DFT results

La3P2 (P-3m1) was studied in r2SCAN+rVV10, where its Drude plasma frequency equals 1.77 eV, its √⟨v_F²⟩ equals 2.80 ×10⁵ m/s, its interconnect figure of merit ρλ equals 48.2 ×10⁻¹⁶ Ω m², its minimum unscreened plasma frequency equals 1.38 eV, its ω_p,max equals 1.93 eV and its ρ_0λ along the best axis equals 41.6 ×10⁻¹⁶ Ω m².
Within HSE06, a pair made of a Mg-for-Al substitution and a Mg-for-Al substitution in α-Al2O3 (R-3c) is found to have an E_b for Mg(Al)⁰ + Mg(Al)⁺ ⇌ (Mg(Al)–Mg(Al))⁺ (energy cost of separating the pair) of 0.20 eV, an E_b for Mg(Al)⁰ + Mg(Al)⁰ ⇌ (Mg(Al)–Mg(Al))⁰ (energy cost of separating the pair) of 0.31 eV, an E_b for Mg(Al)⁻ + Mg(Al)⁰ ⇌ (Mg(Al)–Mg(Al))⁻ (energy cost of separating the pair) of 0.14 eV and an E_b for Mg(Al)⁻ + Mg(Al)⁻ ⇌ (Mg(Al)–Mg(Al))²⁻ (energy cost of separating the pair) of -0.48 eV.
CuAlF6 (P-3) was studied in SCAN+rVV10, where its largest atomic spin magnetic moment equals 1.128 μB.
Within r2SCAN with HSE06's shift, gallium-germanium-tellurium-selenium glass (28 at.% Ga, 29 at.% Ge, 26 at.% Te and 17 at.% Se) (remark: a learned potential made the glass; this method failed a lab check: Tauc gap, between like materials) is found to have a calculated band gap energy by the Tauc method of 0.885 eV.
Within HSE06 + spin-orbit coupling, electrons in Zn2PdO4 (Imma) is found to have a thermopower S with 1e+18 carriers/cm³ at 900 K of -679 μV/K, a thermopower S with 1e+19 carriers/cm³ at 900 K of -482 μV/K, a thermopower S with 1e+20 carriers/cm³ at 900 K of -299 μV/K and a thermopower S with 1e+21 carriers/cm³ at 900 K of -147 μV/K.
MnOCl (P21/m) was studied in r2SCAN+U+rVV10, where its unsigned quadrupole coupling constant (QCC) of O equals 3.12 MHz, its highest-frequency O NQR line equals 0.878 MHz, its chlorine electric field gradient (V_zz) equals -10.3 ×10²¹ V/m², its quadrupole asymmetry parameter for chlorine equals 0.98, its unsigned quadrupole coupling constant (QCC) of Cl equals 20.3 MHz and its highest-frequency Cl NQR line equals 11.7 MHz.
La2NiPN (P21/m) was studied in r²SCAN, where its single-crystal elastic constant C11 equals 125 GPa, its single-crystal elastic constant C12 equals 68.9 GPa, its single-crystal elastic constant C13 equals 66.9 GPa, its single-crystal elastic constant C22 equals 187 GPa, its single-crystal elastic constant C23 equals 85.0 GPa and its single-crystal elastic constant C33 equals 159 GPa.
Electrons in Cd2Sn2Sb3P (C2) was studied in r2SCAN + spin-orbit coupling (remark: The undoped crystal's own electrons and holes change the coefficient by 10 μV/K or more up to 10¹⁸ per cm³ at 600 K and up to 10¹⁹ at 900 K, and the second set's often at heavier doping and lower temperature too. Those values hang on the gap, and on giving electrons and holes the same relaxation time. r2SCAN usually makes a gap too narrow. HSE06 gives these bands a gap of 0.26 eV), where its (S²σ/τ)_max at T = 300 K equals 3.3 ×10¹⁰ W/(m K² s), its (S²σ/τ)_max at T = 600 K equals 15 ×10¹⁰ W/(m K² s) and its (S²σ/τ)_max at T = 900 K equals 35 ×10¹⁰ W/(m K² s).